Calculated properties

[r2SCAN meta-GGA] Zr7Bi2 (P-62m): bare intraband plasma frequency ħω_p = 1.93 eV, unscreened plasma energy (minimum over polarisation directions) = 1.78 eV, lowest plasmon energy = 16.55 eV, localised surface plasmon Q factor (−ε1/ε2) for 633 nm light = 0.06, total solar absorptance of an opaque surface = 42 %, light transmittance τv of a 10 nm layer = 23 %
[HSE06 hybrid DFT] copper(I) sulfide (P43212): calculated band gap = 1.7 eV; vs measured: Cu2S (P21/c): band gap 1.2 eV (indirect)
[r²SCAN+U] Ag2Ni(BO3)2 (C2/m): E_above_hull = 143 meV atom⁻¹, ρ_calc = 5.55 g/cm³
[r²SCAN+U] Cu2FeOCl2 (Cmc21): magnetic moment = 0.0 μB per atom